Formula  Space group  System  Functional  Result
zinc germanium arsenide  P-4m2, no. 115  Sn_{Ge} defect, on 1 of 8 sublattice sites  DFT-r2SCAN  lattice constant a 4.003 Å; lattice constant c 5.703 Å; mean distance from the doped site to its 4 nearest neighbours 2.620 Å; change in volume per atom 1.445 %
Nb4AlC3 MAX phase  -  -  revPBE  bulk modulus 210 GPa
praseodymium oxybromide  P4/nmm, no. 129  Zr_{Pr} defect  r2SCAN+rVV10 with HSE06 band edges  zero phonon line (hole capture at charge 0) 4.04 eV; relaxation energy (hole capture at charge 0) 0.64 eV; mean phonon energy (hole capture at charge 0) 59 meV; lower bound on the Huang Rhys factor (hole capture at charge 0) 10.9; classical barrier to nonradiative capture (hole capture at charge 0) 4.50 eV; emission peak if radiative (hole capture at charge 0) 3.40 eV
Sc2MnRh9  P4/mmm, no. 123  -  DFT-r2SCAN  plasma frequency 3.88 eV; rms Fermi velocity 3.30 ×10⁵ m/s; resistivity times mean free path 12.4 ×10⁻¹⁶ Ω m²; lowest plasma frequency 3.71 eV; highest plasma frequency 3.96 eV; resistivity times mean free path along best axis 12.1 ×10⁻¹⁶ Ω m²